DFT results

VN3S2Cl2 (P-1) by r²SCAN+rVV10 → effective mass of electrons at an angle of 12° to the crystallographic a axis 3.2 m_e, electron effective mass at 20° from [111] 6.2 m_e, electron effective mass at 12° from [01−1] 16 m_e
Sc6ZnSe5 (#12) by r2SCAN → mean Zn Bader volume 28.5 Å3, mean Sc Bader volume 11.7 Å3, mean Se Bader volume 29.4 Å3